Computed values

a-Ge₄₄S₂₃Te₂₂Se₁₁
functional: r2SCAN with HSE06's shift
remark: a learned potential made the glass
n(1550 nm): 3.625

a-S₇₄Ga₂₆
functional: r2SCAN with HSE06's shift
remark: a learned potential made the glass
n(1550 nm): 2.188

a-Te₂₈Ge₂₅Si₂₅Se₂₂
functional: r2SCAN with HSE06's shift
remark: a learned potential made the glass
n(1550 nm): 3.253